{"compound": "Y3Mg3RhCu2", "space_group": "P-62m", "method": "DFT-r2SCAN", "mean Bader basin volume V_Bader of Y [Å3]": 18.0, "mean Bader basin volume V_Bader of Mg [Å3]": 8.2, "mean Bader basin volume V_Bader of Rh [Å3]": 44.0, "mean Bader basin volume V_Bader of Cu [Å3]": 34.2}
{"compound": "Ta4MoSi3C8", "space_group": "P3m1", "system": "Ge substituting for C (site 4 of 8), 1 in 24", "method": "DFT-r2SCAN", "mean density of states in a window of roughly ±0.4 eV centred on EF [states/eV per atom]": 0.344}
{"compound": "CdIn₄P₄S", "space_group": "R3m", "method": "r²SCAN and r²SCAN+rVV10", "largest linear electro-optic coefficient [pm/V]": 3.46, "largest EO figure of merit n³r [pm/V]": 90.7, "max. EO figure of merit n³r/εr (εr parallel to the field) [pm/V]": 7.60}
{"compound": "β-BaZr(PO₄)₂", "method": "DFT-r2SCAN", "magnitude of the Zr quadrupole coupling constant [MHz]": 17.5, "max. NQR freq. (Zr) [MHz]": 5.24, "phosphorus electric field gradient (Vzz) [×10²¹ V/m²]": -3.44, "η of the EFG at P": 0.00}
{"compound": "RbGeCl₃", "space_group": "P2₁/m", "method": "r²SCAN+rVV10", "conduction-band density-of-states effective mass [m₀]": 2.6, "effective density of states in the conduction band at 300 K [per cm³]": 1.1e+20, "energy offset of the second conduction band from the first [eV]": 0.03, "hole effective mass [m₀]": 2.7, "effective hole mass for density of states calculations [m₀]": 5.3, "effective density of states in the valence band at 300 K [per cm³]": 3.1e+20}
{"compound": "MgMn₂(BO₃)₂", "space_group": "R3̄", "system": "absolute temperature 600 K", "method": "r²SCAN+U", "3rd-order/2nd-order force ratio in percent for thermal displacements with classical statistics": 19, "four-phonon percentage of the total scattering rate of heat-carrying phonons": 26, "percentage of lattice thermal conductivity from wave-like tunnelling": 27}
{"compound": "BaAu", "space_group": "R3̄m", "method": "DFT-PBEsol", "bulk modulus B0 [GPa]": 20}
{"compound": "PdAuIn₂", "space_group": "P3̄m1", "method": "DFT-r2SCAN", "single-crystal elastic constant C11 [GPa]": 98.7, "single-crystal elastic constant C12 [GPa]": 96.1, "single-crystal elastic constant C13 [GPa]": 71.4, "single-crystal elastic constant C33 [GPa]": 193, "single-crystal elastic constant C44 [GPa]": 31.8, "single-crystal elastic constant C14 [GPa]": 2.1}